DFT results

Mg2Pt9Sb in P4/mmm / DFT (r2SCAN) / L* (CIELAB colour): 84 / a*: -1 / CIE b*: 3 / C*: 3
MgHf₆Rh₅ in Immm / DFT (r2SCAN) / L* (CIELAB colour): 74 / a*: 0.00 / CIE b*: 9 / C*: 9
Au5InSb in P4/mmm / DFT (r2SCAN) / L* (CIELAB colour): 90 / a*: -1 / CIE b*: 6 / C*: 7
TaRhPt in Imm2 / DFT (r2SCAN) / L* (CIELAB colour): 77 / a*: 2 / CIE b*: -3 / C*: 4
YZr₃ in Pmmn / DFT (r2SCAN) / L* (CIELAB colour): 82 / a*: 1 / CIE b*: 0.00 / C*: 1
Fe₄Pd₅Ag in P4/mmm / DFT (r2SCAN) / L* (CIELAB colour): 81 / a*: 1 / CIE b*: 3 / C*: 3
PtGa₅ in I4/mcm / DFT (r2SCAN) / L* (CIELAB colour): 85 / a*: 0.00 / CIE b*: -3 / C*: 3
Cu₄SnSb in F4̄3m / DFT (r2SCAN) / L* (CIELAB colour): 88 / a*: -1 / CIE b*: 3 / C*: 3
Ca₄MgPt in F4̄3m / DFT (r2SCAN) / L* (CIELAB colour): 86 / a*: -2 / CIE b*: 10 / C*: 11
Ba₂CaIn₃Sn₄ in P4̄m2 / DFT (r2SCAN) / L* (CIELAB colour): 78 / a*: 1 / CIE b*: 1 / C*: 2
Ba₃Ag₂Au in Cmmm / DFT (r2SCAN) / L* (CIELAB colour): 65 / a*: -3 / CIE b*: -16 / C*: 16
CaPt2In5 in Immm / DFT (r2SCAN) / L* (CIELAB colour): 83 / a*: 1 / CIE b*: 3 / C*: 3
Mg₂Cu₃P in P6₃/mmc / DFT (r2SCAN) / L* (CIELAB colour): 78 / a*: -5 / CIE b*: 0.00 / C*: 5
AgCu5S4 in Pmmn / DFT (r2SCAN) / L* (CIELAB colour): 46 / a*: 0.00 / CIE b*: -18 / C*: 18
Pd₅AuSn₃ in P6₃/mcm / DFT (r2SCAN) / L* (CIELAB colour): 77 / a*: 1 / CIE b*: 7 / C*: 7
FeRh5Zn4 in P4/mmm / DFT (r2SCAN) / L* (CIELAB colour): 78 / a*: 0.00 / CIE b*: -2 / C*: 2
CaLa2Au in Cmcm / DFT (r2SCAN) / L* (CIELAB colour): 84 / a*: -2 / CIE b*: 9 / C*: 10
SrCu₃Si₂ in C2/m / DFT (r2SCAN) / L* (CIELAB colour): 76 / a*: 2 / CIE b*: 9 / C*: 9
Ta12Sn3Sb in Pmmm / DFT (r2SCAN) / L* (CIELAB colour): 79 / a*: 0.00 / CIE b*: 3 / C*: 3
Sc₆C₂PSe₃ in C2/m / DFT (r2SCAN) / L* (CIELAB colour): 69 / a*: -2 / CIE b*: 4 / C*: 5
Co4Rh3 in I4/mmm / DFT (r2SCAN) / L* (CIELAB colour): 86 / a*: 1 / CIE b*: 2 / C*: 2
beta1-trinickel silicide / DFT (r2SCAN) / L* (CIELAB colour): 86 / a*: -2 / CIE b*: 5 / C*: 6
ScTi₂Ni₄Ge₄ in Immm / DFT (r2SCAN) / L* (CIELAB colour): 79 / a*: -2 / CIE b*: 4 / C*: 4
LaHf₂CuP₄ in Cmcm / DFT (r2SCAN) / L* (CIELAB colour): 75 / a*: 0.00 / CIE b*: -1 / C*: 1
Gd₂MgTl in Fm3̄m / DFT (r2SCAN) / L* (CIELAB colour): 79 / a*: -1 / CIE b*: 2 / C*: 3
Cu5Ag in Cmmm / DFT (r2SCAN) / L* (CIELAB colour): 85 / a*: 1 / CIE b*: 9 / C*: 9
ZnMn4S8 in F-43m / DFT (r2SCAN) / L* (CIELAB colour): 63 / a*: 2 / CIE b*: -4 / C*: 4
CaY₂Au₃In₃ in Amm2 / DFT (r2SCAN) / L* (CIELAB colour): 80 / a*: 3 / CIE b*: 7 / C*: 7
hexagonal close-packed aluminum / DFT (r2SCAN) / L* (CIELAB colour): 98 / a*: 0.00 / CIE b*: 0.00 / C*: 0.00
LiYCu₂As₂ in P3̄m1 / DFT (r2SCAN) / L* (CIELAB colour): 72 / a*: 1 / CIE b*: 0.00 / C*: 1
V₄Mo₃Ru in Pmmm / DFT (r2SCAN) / L* (CIELAB colour): 82 / a*: 2 / CIE b*: 3 / C*: 4
Y₃Pt₄Si₂ in C2/m / DFT (r2SCAN) / L* (CIELAB colour): 74 / a*: 5 / CIE b*: 6 / C*: 8